Calculated properties

When InAl7As7P (space group Cm) is calculated with GFN1-xTB (tight binding), the unit-cell volume is 706.8 Å³, the number of formula units Z is 2 and the volume per atom is 22.09 Å³.
We ran DFT (PBEsol) on the barium copper bismuth arsenide Ba2Cu2BiAs (space group P-6m2) and found that its unit cell volume is 646.3 Å³ and its number of formula units Z is 4.
We ran DFT (PBEsol) on AuIrO2 (space group P63/mmc) and found that its unit cell volume is 103.7 Å³ and its number of atoms in the cell is 8.
We ran GFN1-xTB (tight binding) on Zr2Pt2SSe7 (space group P3m1) (remark: doubtful: it relaxed to a cell whose proportions differ from the given one's by over 8%) and found that its volume of the conventional unit cell is 248.7 Å³, its number of formula units Z is 1 and its volume per atom is 20.72 Å³.
We ran r2SCAN+rVV10 on RbCdSbI6 (space group P312) and found that its unit cell volume (9 atoms) is 401.4 Å³.
When the hafnium zirconium titanium telluride HfZr2TiTe8 (space group P2/m) is calculated with HSE06+D3(BJ), the cell volume V (12 atoms) is 323.6 Å³.
We ran GFN1-xTB (tight binding) on the tin silicide SnSi5 (space group Fmm2) and found that its unit cell volume is 1184 Å³ and its number of atoms in the cell is 48.
We ran HSE06 hybrid DFT on the magnesium indium oxide Mg3In2O6 (space group R3m) and found that its conventional cell volume (hexagonal axes, 33 atoms) is 419.6 Å³.
When α-lead monoxide is calculated with vdW-DF-cx, the unit cell volume (Z = 2) is 81.66 Å³.
We ran rigid-ion Morse (force field) on the magnesium cobalt oxide MgCo2O3 (space group P3m1) and found that its volume of the conventional unit cell (12 atoms) is 144.1 Å³.
When NaGdSi2O6 (space group P-1) is calculated with PBE+U, the volume of the conventional unit cell is 445.8 Å³, the number of formula units Z is 3 and the volume per atom is 14.86 Å³.
When NiBe2Al4 (space group Cmcm) is calculated with r2SCAN meta-GGA, the conventional cell volume is 360.6 Å³ and the number of atoms in the cell is 28.
When caesium lead iodide (CsPbI3) (space group Cmcm) is calculated with DFT (PBEsol), the unit-cell volume (20 atoms) is 886.9 Å³ and the volume per atom is 44.35 Å³.
We ran r2SCAN meta-GGA on In3GaP2As2 (space group Cmm2) and found that its unit cell volume is 409.3 Å³ and its number of formula units Z is 2.
When NpOCl (space group P4/nmm) is calculated with r2SCAN meta-GGA, the unit-cell volume is 111.1 Å³ and the number of atoms in the cell is 6.
We ran SevenNet-0 (machine-learned potential) on C49-titanium disilicide and found that its conventional cell volume (12 atoms) is 172.2 Å³.
When K2WAgBr6 (space group Fm-3m) is calculated with vdW-DF-C09, the unit cell volume is 1164 Å³ and the number of formula units Z is 4.
We ran vdW-DF3-opt1 on the magnesium cadmium oxide Mg3CdO4 (space group P3m1) and found that its conventional cell volume is 103.0 Å³, its number of formula units Z is 1 and its volume per atom is 12.88 Å³.
When CdSn2O2Br2 (space group C2/m) is calculated with DFT-LDA, the unit cell volume is 298.7 Å³ and the number of formula units Z is 2.
When V2MoCr (space group Fm-3m) is calculated with r2SCAN+rVV10, the unit cell volume is 210.5 Å³ and the number of atoms in the cell is 16.
We ran SCAN on La2InAl (space group P4/mmm) and found that its volume of the conventional unit cell is 116.5 Å³ and its number of formula units Z is 1.
When the scandium iridium cobalt oxide Sc2IrCoO6 (space group P4mm) is calculated with rev-vdW-DF2, the cell volume (Z = 1) is 115.6 Å³.
We ran rVV10 on W3Se4Te2 (space group P3m1) and found that its cell volume (Z = 1) is 208.2 Å³.
We ran DFT (PBEsol) on indium(III) phosphide (InP) (space group Pa-3) and found that its unit cell volume is 368.5 Å³, its number of formula units Z is 8 and its volume per atom is 23.03 Å³.
When the yttrium aluminum molybdenum oxide Y16Al15MoO48 (space group P-1) is calculated with r2SCAN0, the volume of the conventional unit cell (80 atoms) is 812.0 Å³ and the volume per atom is 10.15 Å³.
When In2AlN2As (space group Imm2) is calculated with PET-MAD-S 1.6 (machine-learned potential), the unit cell volume is 207.1 Å³ and the number of atoms in the cell is 12.
We ran r2SCAN meta-GGA on B27 YCu and found that its cell volume is 172.1 Å³ and its number of atoms in the cell is 8.
We ran r2SCAN meta-GGA on Ni10Ge2BTe3 (space group Amm2) and found that its unit cell volume is 519.4 Å³, its number of atoms in the cell is 32 and its volume per atom is 16.23 Å³.
We ran r2SCAN meta-GGA on Cs2K4I5Br (space group Amm2) and found that its unit cell volume (Z = 2) is 1175 Å³ and its volume per atom is 48.97 Å³.
We ran PET-OMat-S+D3(BJ) (machine-learned potential) on In2Ga4AlN7 (space group Imm2) and found that its unit-cell volume is 348.6 Å³ and its number of atoms in the cell is 28.
We ran DFT (PBE) on Ta7Nb3Ir3Pt7 (space group Pmm2) and found that its unit-cell volume (Z = 1) is 328.0 Å³.
When intermetallic HfNi2Al5 (space group I4/mmm) is calculated with BLYP, the unit cell volume (16 atoms) is 243.8 Å³.